AMSET without the carriers' screening of phonons (r2SCAN's bands fitted to HSE06's, with spin-orbit coupling) predicts that ZnWO4 (P2/c) has a share of polar phonons in the pure crystal's scattering of electrons at 900 K of 99 %, a ratio of the best axis's peak power factor with electrons at 900 K by AMSET to the worst axis's at that doping of 1.5, a peak power factor with electrons at 900 K by AMSET along the best axis of 2.3 μW/(cm K²), a conductivity with 10¹⁹ electrons per cm³ at 900 K by AMSET of 2 S/cm and a mobility with 10¹⁹ electrons per cm³ at 900 K by AMSET of 1 cm²/(V s).
AMSET without the carriers' screening of phonons (r2SCAN's bands fitted to HSE06's, with spin-orbit coupling) predicts that gamma′-vanadium pentoxide (Pnma, no. 62) (temperature: 900, bands: hse06, carriers: electrons, doping: 19) has a share of polar phonons in the pure crystal's scattering of electrons at 900 K of 99 %.
AMSET without the carriers' screening of phonons (r2SCAN's bands fitted to HSE06's, with spin-orbit coupling) gives rock-salt RbBr (Fm-3m) a share of polar phonons in the pure crystal's scattering of electrons at 900 K of 98 %, a ratio of the best axis's peak power factor with electrons at 900 K by AMSET to the worst axis's at that doping of 1.0, a peak power factor with electrons at 900 K by AMSET along the best axis of 1.4 μW/(cm K²), a conductivity with 10¹⁹ electrons per cm³ at 900 K by AMSET of 7 S/cm and a mobility with 10¹⁹ electrons per cm³ at 900 K by AMSET of 4 cm²/(V s).